DFT results

1. Pb3SnO in Pm-3m: DFT-LDA volume of the unit cell (5 atoms) 123.2 Å³
2. Rb4CdO3 in R3c: DFT (r2SCAN) volume of the unit cell (hexagonal axes, Z = 6) 1236 Å³
3. CaTiSe2 in R-3m: DFT (r2SCAN) volume of the unit cell (hexagonal axes) 809.6 Å³, number of atoms in the cell 36
4. BaCa5Ir2O12 in P1: DFT (r2SCAN) volume of the unit cell 293.2 Å³, number of formula units Z 1, volume per atom 14.66 Å³
5. Nb3CoNi2Si3 in P3m1: DFT (PBEsol) volume of the unit cell (Z = 1) 134.3 Å³
6. Co5Cr3O16 in Cm: r2SCAN+U volume of the unit cell (Z = 2) 466.6 Å³
7. In2Ga3P3As2 in Cm: DFT (PBE) volume of the unit cell 482.5 Å³, number of formula units Z 2
8. ScNiCuGa in F-43m: DFT (PBE) volume of the unit cell 230.1 Å³, number of atoms in the cell 16